DFT results

1. NaTlBaO3 in Cmcm: DFT-r2SCAN unit-cell volume (Z = 4) 378.7 Å³